DFT results

CaRu2As2 (I4/mmm, No. 139) by LDA => volume of the conventional unit cell (Z = 2) 172.9 Å³